DFT results

LiBeN in P21/c / HSE06 hybrid DFT / calculated E_g 3.22 eV
zinc silicon nitride in R3m / PBEsol on HSE06 bands + SOC / μ_n (directional avg., T = 300 K) 757.0 cm²/Vs / electron mobility perpendicular to the c axis at 300 K 889.0 cm²/Vs / μ_n (∥ c, T = 300 K) 493.0 cm²/Vs / average electron mobility in the strained plane at 300 K 889.0 cm²/Vs / electron mobility perpendicular to the strained plane at 300 K 493.0 cm²/Vs / isotropically averaged hole mobility (T = 300 K) 46.02 cm²/Vs